Computed values

Ba6Gd2Te3O18 in P-3, temperature: 300 / Boltzmann equation in the hybrid HSE06 / mean fractional phonon linewidth ⟨Γ/ω⟩ at T = 300 K from HSE06: 5.0 % / ratio of coherences' conductivity κC to total lattice thermal conductivity at 300 K (Boltzmann equation, HSE06): 36.41 %